First-principles data

Na2Mn3O7 (P-1) was studied in r2SCAN+U, where its unit-cell volume (24 atoms) equals 274.6 Å³ and its volume per atom equals 11.44 Å³.
CdIn2HfO6 (P-6m2) was studied in DFT-r2SCAN, where its unit-cell volume (Z = 1) equals 138.5 Å³.
YTl2BiS4 (P2/m) was studied in DFT-r2SCAN, where its unit-cell volume equals 214.5 Å³ and its number of formula units Z equals 1.
HgMgS2 (P3m1) was studied in DFT-PBEsol, where its unit-cell volume (4 atoms) equals 95.92 Å³ and its volume per atom equals 23.98 Å³.
MnPtNi6 (Pmm2) was studied in MACE-MPA-0 (machine-learned potential), where its unit-cell volume (8 atoms) equals 94.77 Å³.
MgSi2O5 (Ccc2) was studied in DFT-r2SCAN, where its unit-cell volume equals 2306 Å³ and its number of formula units Z equals 20.
Ag2CaSrCl6 (R3) was studied in DFT (LDA), where its unit-cell volume (hexagonal axes, 30 atoms) equals 735.3 Å³.
InSnF5 (Immm) was studied in DFT-r2SCAN, where its unit-cell volume equals 287.3 Å³ and its number of formula units Z equals 2.
Within DFT-r2SCAN, chromium mononitride (I4/mmm) is found to have a unit-cell volume of 36.00 Å³, a number of atoms in the cell of 4 and a volume per atom of 8.999 Å³.
Zr3Cu3O (Fd-3m) was studied in r2SCAN+rVV10, where its unit-cell volume equals 1641 Å³ and its number of atoms in the cell equals 112.
Within r2SCAN+rVV10, TlAgSe (Pnma) is found to have a unit-cell volume (Z = 4) of 289.1 Å³.
kesterite-type copper zinc silicon sulfide was studied in WC, where its unit-cell volume (Z = 2) equals 283.1 Å³.
Within WC, GaAl2P3 (P3m1) is found to have a unit-cell volume (Z = 1) of 123.2 Å³.
ZrPtNi2Si4 (Pm) was studied in MACE-MPA-0 (machine-learned potential), where its unit-cell volume equals 118.0 Å³, its number of atoms in the cell equals 8 and its volume per atom equals 14.74 Å³.
Within vdW-DF2, paraelectric lithium tantalate is found to have a unit-cell volume (hexagonal axes, 30 atoms) of 338.4 Å³.
LiCuNiF5 (C2/c) was studied in r2SCAN+U, where its unit-cell volume (Z = 4) equals 410.6 Å³ and its volume per atom equals 12.83 Å³.